Simulation summary

Q: What does r2SCAN+rVV10 give for rubidium thallium calcium bromide (Rb2TlCaBr5) [P4/mmm]?
A: The hole mass (in the ab plane) is 1.4 m_e and the hole mass (along c) is 1.4 m_e.

Task: estimate the r2SCAN result for zinc metasilicate [Ibam].
Answer: hole mass (along c) 8.2 m_e, hole mass (along a) 8.3 m_e and hole mass (along b) 16 m_e

Q: What does r2SCAN give for Pb5Bi17O43P5 [Cm]?
A: The hole mass (at 8° from c) is 5.0 m_e, the hole mass (at 8° from the normal to the bc plane) is 6.3 m_e and the hole mass (along b) is 31 m_e.

Task: estimate the r2SCAN+rVV10 result for Cs2Ag2TiSe4 [C222].
Answer: hole mass (along a) 0.51 m_e, hole mass (along c) 0.59 m_e and hole mass (along b) 50 m_e

Q: What does r2SCAN give for cesium copper chromium sulfide (Cs2Cu2CrS4) [P42/mcm]?
A: The hole mass (in the ab plane) is 0.82 m_e and the hole mass (along c) is 15 m_e.

Q: What does r2SCAN give for K3Na2ReO6 [C2/m]?
A: The hole mass (along [101]) is 3.8 m_e, the hole mass (along b) is 12 m_e and the hole mass (at 2° from [10−1]) is 15 m_e.

Q: What does r2SCAN give for silver chromium tantalum sulfide (Ag2Cr3TaS8) [P2/m]?
A: The hole mass (at 17° from the normal to the bc plane) is 0.34 m_e, the hole mass (at 17° from c) is 1.1 m_e and the hole mass (along b) is 2.9 m_e.

Q: What does r2SCAN give for hafnium pyroarsenate [P21/c]?
A: The hole mass (at 3° from the normal to the ab plane) is 21 m_e.

Q: What does r2SCAN give for lithium zinc germanate [Pmn21]?
A: The hole mass (along c) is 4.0 m_e, the hole mass (along a) is 4.0 m_e and the hole mass (along b) is 6.3 m_e.

Task: estimate the r2SCAN+rVV10 result for Li3PrPm2Te6 [C2/m].
Answer: hole mass (normal to the ab plane) 0.23 m_e, hole mass (along b) 1.3 m_e and hole mass (along a) 1.3 m_e

Task: estimate the r2SCAN+U result for Cu2CoSeO6 [P-1].
Answer: hole mass (at 18° from the normal to the bc plane) 5.6 m_e, hole mass (at 17° from b) 9.0 m_e and hole mass (at 4° from the normal to the ab plane) 36 m_e

Task: estimate the r2SCAN result for cesium rubidium vanadium oxide (Cs2Rb2V2O7) [C2/m].
Answer: hole mass (at 6° from a) 7.2 m_e and hole mass (along b) 16 m_e